First-principles data

Cd2Zn5Te7 (R3m, no. 160) | vdW-DF | unit-cell volume (hexagonal axes): 1424 Å³ | number of atoms in the cell: 42 | volume per atom: 33.91 Å³
schreibersite (Fe3P) | AM05 | unit-cell volume (Z = 8): 339.5 Å³
Sm2Si2O7 (P2_1/c, no. 14) | r²SCAN | unit-cell volume: 528.9 Å³ | number of atoms in the cell: 44 | volume per atom: 12.02 Å³
Cr3V2O8 (P1, no. 1) | r²SCAN | unit-cell volume: 128.0 Å³ | number of formula units Z: 1
CdHgSSe (P3m1, no. 156) | Stillinger-Weber (force field) | unit-cell volume: 105.5 Å³ | number of formula units Z: 1
HfAsO4F (C2/m, no. 12) | SevenNet-0 (machine-learned potential) | unit-cell volume: 368.8 Å³ | number of formula units Z: 4
Li2TaNbO6 (R3, no. 146) | GGA-PBE | unit-cell volume (hexagonal axes, 30 atoms): 345.0 Å³ | volume per atom: 11.50 Å³
MgCdHg2S4 (Pmm2, no. 25) | PET-MAD-S 1.6 (machine-learned potential) | unit-cell volume: 200.4 Å³ | number of formula units Z: 1 | volume per atom: 25.05 Å³